Computed values

We ran r2SCAN+U on Hg2NiTeO6 in R-3 and found that its maximum magnetic moment on an individual atom is 1.73 Bohr magnetons, its saturation magnetization is 0.00 T and its magnetic energy difference ΔE = E_other − E_FM (lowest-energy other order) is -7 meV per magnetic atom.
When Zn7Fe4Sn(PO4)8 in P1 is calculated with r2SCAN+U (remark: the magnetic order is undecided), the maximum magnetic moment on an individual atom is 3.53 Bohr magnetons, the saturation magnetization is 0.29 T and the magnetic energy difference ΔE = E_other − E_FM (lowest-energy other order) is -1 meV per magnetic atom.
When chromium gallium carbide MAX phase is calculated with DFT (PBEsol) (remark: the magnetic order is undecided), the maximum magnetic moment on an individual atom is 0.26 Bohr magnetons, the saturation magnetization is 0.00 T, the absolute DOS spin polarization at E_F is 0.00 % and the magnetic energy difference ΔE = E_other − E_FM (lowest-energy other order) is -1 meV per magnetic atom.
We ran r2SCAN+rVV10 on CuAlSnF7 in P4/nmm and found that its maximum magnetic moment on an individual atom is 0.69 Bohr magnetons, its saturation magnetization is 0.00 T and its magnetic energy difference ΔE = E_other − E_FM (lowest-energy other order) is -138 meV per magnetic atom.
We ran r2SCAN meta-GGA on O1-lithium titanium disulfide (remark: the magnetic order is undecided) and found that its maximum magnetic moment on an individual atom is 0.67 Bohr magnetons, its saturation magnetization is 0.16 T, its absolute DOS spin polarization at E_F is 37 % and its magnetic energy difference ΔE = E_other − E_FM (lowest-energy other order) is 2 meV per magnetic atom.
We ran r2SCAN+rVV10 on RuTe7S4O28 in P1 (remark: the magnetic order is undecided) and found that its maximum magnetic moment on an individual atom is 1.07 Bohr magnetons, its saturation magnetization is 0.04 T and its magnetic energy difference ΔE = E_other − E_FM (lowest-energy other order) is 0.0 meV per magnetic atom.
We ran r2SCAN meta-GGA on PtHfIrO6 in P312 and found that its maximum magnetic moment on an individual atom is 0.42 Bohr magnetons, its saturation magnetization is 0.00 T, its absolute DOS spin polarization at E_F is 0.00 % and its magnetic energy difference ΔE = E_other − E_FM (lowest-energy other order) is -11 meV per magnetic atom.
We ran r2SCAN+rVV10 on chromium(III) vanadate-III and found that its maximum magnetic moment on an individual atom is 2.33 Bohr magnetons, its saturation magnetization is 0.00 T and its magnetic energy difference ΔE = E_other − E_FM (lowest-energy other order) is -19 meV per magnetic atom. Measurements on it find an ordered moment of 2.1 μB (for Cr, 4.2 K).